r2SCAN meta-GGA run on Hf6IrGa2 (P-62m) finished: mean Hf Bader volume = 17.4 Å^3, mean Ir Bader volume = 26.4 Å^3, mean Ga Bader volume = 23.4 Å^3
r2SCAN meta-GGA run on EuY3 (Imm2) finished: mean Eu Bader volume = 29.5 Å^3, mean Y Bader volume = 36.5 Å^3
r2SCAN meta-GGA run on Sr6Ga3O (Cmc21) finished: mean Sr Bader volume = 26.0 Å^3, mean Ga Bader volume = 57.4 Å^3, mean O Bader volume = 21.1 Å^3
r2SCAN meta-GGA run on TeSe3O9 (Cc) finished: mean Te Bader volume = 9.2 Å^3, mean Se Bader volume = 14.8 Å^3, mean O Bader volume = 15.4 Å^3
r2SCAN+rVV10 run on C18H18O4 (P-1) finished: mean C Bader volume = 9.8 Å^3, mean H Bader volume = 6.1 Å^3, mean O Bader volume = 16.4 Å^3
r2SCAN+rVV10 run on Tl3InF4 (Pmn21) finished: mean Tl Bader volume = 27.2 Å^3, mean In Bader volume = 24.6 Å^3, mean F Bader volume = 13.7 Å^3
r2SCAN+rVV10 run on CdZrCl6 (P-31m) finished: mean Cd Bader volume = 16.3 Å^3, mean Zr Bader volume = 11.6 Å^3, mean Cl Bader volume = 31.4 Å^3
r2SCAN+U run on Bi3CrO7 (C2221) finished: mean Bi Bader volume = 16.3 Å^3, mean Cr Bader volume = 7.4 Å^3, mean O Bader volume = 13.1 Å^3